Calculated properties

When monoclinic TlAsF₄ (No. 5) is calculated with DFT (LDA), the volume of the unit cell is 204.1 Å³ and the number of formula units Z is 2.

We ran PET-OMat-S (machine-learned potential) on IrIn5 (I4/mcm) and found that its volume of the unit cell is 557.0 Å³ and its number of atoms in the cell is 24.

We ran PET-OMat-S (machine-learned potential) on trigonal AgGaSeTe (No. 156) and found that its volume of the unit cell (4 atoms) is 93.49 Å³ and its volume per atom is 23.37 Å³.

We ran PET-OMat-S (machine-learned potential) on triclinic MgZn₃Ge₂Si₂N₈ (No. 1) and found that its volume of the unit cell (16 atoms) is 179.4 Å³.

We ran DFT (PBEsol) on Mg2NiN2 (Fmmm) (remark: doubtful: it relaxed to a cell whose proportions differ from the given one's by over 8%) and found that its volume of the unit cell is 223.0 Å³ and its number of atoms in the cell is 20.

When Cs4Ni3FeO8 (Cm) is calculated with r2SCAN+U, the volume of the unit cell is 611.2 Å³ and the number of atoms in the cell is 32.

We ran DFT (r2SCAN) on cubic La₂ZnIn (No. 225) and found that its volume of the unit cell is 467.7 Å³ and its number of formula units Z is 4.

When tetragonal Ti₄CrC₄ (No. 87) is calculated with DFT (PBEsol), the volume of the unit cell (Z = 2) is 190.1 Å³.

We ran DFT (PBEsol) on monoclinic Cd₃Ga₃Sb₃SeS₂ (No. 8) and found that its volume of the unit cell is 652.2 Å³, its number of atoms in the cell is 24 and its volume per atom is 27.17 Å³.

We ran DFT (r2SCAN) on cubic Pb₃BiF₉ (No. 221) and found that its volume of the unit cell is 202.9 Å³, its number of atoms in the cell is 13 and its volume per atom is 15.61 Å³.

We ran PET-OMat-S (machine-learned potential) on cubic LaPd₄Ag (No. 216) and found that its volume of the unit cell (Z = 4) is 451.2 Å³ and its volume per atom is 18.80 Å³.

We ran DFT (PBE) on CsGeI2Br (Pmmm) and found that its volume of the unit cell is 204.0 Å³, its number of formula units Z is 1 and its volume per atom is 40.80 Å³.

When orthorhombic SnCd₃TeSe₃ (No. 42) is calculated with PET-OMAD-S (machine-learned potential), the volume of the unit cell is 780.4 Å³, the number of atoms in the cell is 32 and the volume per atom is 24.39 Å³.

When monoclinic RbAcMgSe₃ (No. 11) is calculated with r2SCAN+rVV10, the volume of the unit cell is 422.0 Å³ and the number of formula units Z is 2.

When triclinic NiHI₃ (No. 2) is calculated with r2SCAN+U+rVV10, the volume of the unit cell is 282.2 Å³ and the number of formula units Z is 2.

We ran DFT (r2SCAN) on rorisite (CaClF) (P4/nmm) and found that its volume of the unit cell is 102.8 Å³ and its number of formula units Z is 2.